First-principles data

MgCdZnHgTe4 (Pmm2); PET-MAD-S 1.6 (machine-learned potential); volume of the unit cell: 265.0 Å³; number of atoms in the cell: 8
Mg₂Ir₃Zn₃ (Amm2, #38); vdW-DF2 (remark: doubtful: this method may have relaxed the cell to another structure than the given one); unit-cell volume (Z = 2): 265.9 Å³; volume per atom: 16.62 Å³
Th₂ScC₂As (P6₃/mmc, #194); r2SCAN meta-GGA; unit-cell volume: 241.0 Å³; number of atoms in the cell: 12
KHg₅Br₁₁ (C2/m, #12); r2SCAN+rVV10; conventional cell volume: 1062 Å³; number of formula units Z: 2; volume per atom: 31.24 Å³
Ba₂RhAuN (P4/mmm, #123); HSE06 hybrid DFT; conventional cell volume: 124.7 Å³; number of atoms in the cell: 5; volume per atom: 24.95 Å³
LaYMn2O6 (R3); r2SCAN meta-GGA; unit-cell volume (hexagonal axes, 30 atoms): 350.1 Å³
SrPd₅ (P6/mmm, #191); GGA-PBEsol; unit cell volume (6 atoms): 108.4 Å³
SrHg3Pb (I4mm); r2SCAN meta-GGA; unit cell volume (10 atoms): 294.2 Å³; volume per atom: 29.42 Å³
BaTlO₃ (Pm3̄m, #221); GGA-PBEsol; unit-cell volume (Z = 1): 78.18 Å³
CaAl₂C₂ (P3̄m1, #164); GGA-PBEsol; unit cell volume (5 atoms): 64.27 Å³
MgOsGa₂ (P4₂/mnm, #136); GGA-PBE; cell volume V: 297.9 Å³; number of formula units Z: 4
PaCo2Si2 (I4/mmm); r2SCAN meta-GGA; conventional cell volume (Z = 2): 147.1 Å³